DFT results

[r2SCAN+rVV10] c-BN (110)/WSe₂ (0001) stack: separation work = 0.33 J m-2, minimum distance across the interface d_min = 3.26 Å, interface dipole barrier = -0.05 eV
[r2SCAN+rVV10] cubic C (100)/CaCN₂ (011̄2) stack: separation work = 0.746 J m-2, minimum distance across the interface d_min = 1.47 Å, interface dipole barrier = 2.88 eV
[r2SCAN+rVV10] Al (111)/HfO₂ (011) [Pbca] stack (remark: this method failed a lab check: work of separation): separation work = 1.16 J m-2
[r2SCAN+rVV10] CuSe₂ (010)/cubic ZnS (100) stack (remark: this method failed a lab check: work of separation): separation work = 0.407 J m-2
[r2SCAN+rVV10] CdCN₂ (011̄2)/SrMnO₃ (100) stack: separation work = 1.37 J m-2, minimum distance across the interface d_min = 2.04 Å, interface dipole barrier = -1.74 eV
[r2SCAN+rVV10] In (101)/SnO₂ (110) (rutile type) interface (remark: this method failed its lab check): ideal work of separation (W_sep) = 1.20 J m-2, metal–substrate work of adhesion Wa (not exceeding 2σ_metal) = 1.03 J m-2, θc = 0 degrees
[r2SCAN+rVV10] Cu(001) on B-ended MgB2(0001) (aluminium diboride structure): ideal work of separation (W_sep) = 4.06 J m-2, metal–substrate work of adhesion Wa (not exceeding 2σ_metal) = 4.04 J m-2, θc = 0 degrees, equilibrium interface separation deq = 1.71 Å
[r2SCAN+rVV10] CuAlSe₂ (103)/ScAl₃N₄ (010) [wurtzite (11-20)] stack: separation work = 1.16 J m-2, minimum distance across the interface d_min = 1.80 Å, interface dipole barrier = 1.17 eV